Simulation summary

In2Te3 (Cc); r2SCAN+rVV10; unit cell volume 718.8 Å³; number of atoms in the cell 20
MnCo (Pm-3m); MACE-MPA-0 (machine-learned potential); unit cell volume (Z = 1) 23.76 Å³
ScZrAl (I4mm); AM05; volume of the conventional unit cell (Z = 2) 122.2 Å³
europium iron garnet (Eu3Fe5O12); r2SCAN+rVV10; conventional cell volume (160 atoms) 1923 Å³
TaIr5Al4 (P4/mmm); PET-OMAD-S (machine-learned potential); cell volume V (10 atoms) 138.1 Å³
Ga2Se2Te (C2/m); BEEF-vdW; conventional cell volume (10 atoms) 263.0 Å³
W2Ru5Ir (Amm2); PET-OMAD-S (machine-learned potential); unit cell volume 222.9 Å³; number of formula units Z 2
antifluorite Li2Te; SevenNet-l3i5 (machine-learned potential); unit cell volume (12 atoms) 276.7 Å³